Calculated properties

crystal; symmetry; system; theory; AMSET electron drift mobility at T = 300 K [cm²/Vs]; AMSET electron mobility along the second-best axis at 300 K [cm²/Vs]; fraction of electron scattering due to polar phonons in the pure crystal at 300 K [%]; polar optical phonon scattering rate of electrons in the pure crystal at 300 K [per ps]; AMSET-calculated mobility at 300 K for an electron concentration of 10¹⁹ cm⁻³ [cm²/Vs]; electrical conductivity at an electron concentration of 10¹⁹ cm⁻³ and 300 K (AMSET) [S/cm]
Cu6HgTi2Se8; P-4m2; temperature: 300, bands: hse06, carriers: electrons, doping: 19; AMSET without the carriers' screening of phonons (r2SCAN's bands fitted to HSE06's, with spin-orbit coupling); 0.0; 0.0; 57; 250.4; 0.0; 0.00